* MgCd2STe2 (#8): PET-MAD-S 1.6 (machine-learned potential) conventional cell volume (12 atoms) 371.3 Å³
* Ca2Ga2Se5 (#164): r2SCAN+rVV10 conventional cell volume (Z = 1) 232.5 Å³